Computed values

Boltzmann equation in r²SCAN run on rutile titania, temperature: 300 finished: mean phonon Γ/ω at 300 K (r2SCAN BTE) = 19.61 %
r²SCAN run on AlB5N6 (R3) finished: volume per atom = 6.6 Å3/atom
r²SCAN run on orthorhombic ZnRh2O5 (Pmn2_1, orthorhombic) finished: crystallographic density D_x = 6.83 g/cm³, E_hull (compound itself excluded from the hull) = 29 meV/atom, E_coh per atom = 4.42 eV/atom, DOS at the Fermi level = 0.29 per eV per atom
LDA run on cubic CaSnF6 (Fm-3m, cubic) finished: formation energy per atom = -3.35 eV/atom
r²SCAN run on orthorhombic ScNb5 (Cmmm, orthorhombic) finished: width of the hyperbolic frequency range = 0.00 eV, average interband contribution to Im(ε) in the 800–2500 nm range = 54
r²SCAN+rVV10 run on rhombohedral MgGa2Te4 (R-3m, rhombohedral) finished: root-mean-square displacement of Mg along one axis at 0 K = 0.066 Å, root-mean-square displacement of Ga along one axis at 0 K = 0.047 Å, root-mean-square displacement of Te along one axis at 0 K = 0.043 Å
r²SCAN run on rhombohedral Ba2AlRuO6 (R-3m, rhombohedral) finished: elastic modulus c11 = 243 GPa, elastic modulus c12 = 87.6 GPa, elastic modulus c13 = 69.3 GPa, elastic modulus c33 = 296 GPa, elastic modulus c44 = 50.4 GPa, elastic modulus c14 = 5.5 GPa
r²SCAN+rVV10 and r²SCAN run on tetragonal Ba3InSe4Br (I4/mcm, tetragonal) finished: frequency of the most intense IR-active phonon = 87 1/cm, band strength A of the most intense IR absorption = 388 km/mol, combined IR intensity of all vibrational modes = 1601 km/mol, maximum polar LO phonon wavenumber = 257 1/cm